Computed values

Y<sub>4</sub>BCl<sub>5</sub> (C2/m, monoclinic) was studied in r2SCAN+rVV10, where its mean atomic volume equals 24 Å³ per atom.